At the DFT (LDA) level, Ca2FeNbO6 in P4/mmm shows a unit-cell volume (10 atoms) of 112.5 Å³.
At the DFT (r2SCAN) level, Ta3W2 in I4/mmm shows a unit-cell volume of 170.4 Å³ and a number of atoms in the cell of 10.
At the DFT (r2SCAN) level, Tl4RhNb3O14 in R-3m shows a unit-cell volume (hexagonal axes) of 862.6 Å³ and a number of atoms in the cell of 66.
According to DFT (r2SCAN), ordered Fe2Ga0.75Al0.25 in Imm2 has a unit-cell volume (24 atoms) of 299.5 Å³.
At the DFT (r2SCAN) level, Ti6Mo3WAl2 in I4mm shows a unit-cell volume of 384.7 Å³ and a number of formula units Z of 2.
At the DFT (PBEsol) level, Ca3Cd2 in Immm shows a unit-cell volume of 304.4 Å³ and a number of atoms in the cell of 10.
At the N12 level, BaCu2InSe2S2 in Fmm2 shows a unit-cell volume of 742.9 Å³ and a number of atoms in the cell of 32.
At the DFT (r2SCAN) level, WPd3 in I4/mmm shows a unit-cell volume of 118.7 Å³ and a number of formula units Z of 2.
At the DFT (PBEsol) level, V3GaC in Cmcm shows a unit-cell volume (Z = 4) of 238.2 Å³ and a volume per atom of 11.91 Å³.
At the DFT (r2SCAN) level, marcasite-type iron diselenide in Pnnm (remark: doubtful) shows a unit-cell volume (Z = 2) of 98.67 Å³ and a volume per atom of 16.45 Å³.
At the PET-OMat-S+D3(BJ) (machine-learned potential) level, Ga2CS in I-42d shows a unit-cell volume of 252.3 Å³ and a number of formula units Z of 4.
At the DFT (PBEsol) level, Hf2ZrW3N6 in P3 shows a unit-cell volume of 137.1 Å³ and a number of formula units Z of 1.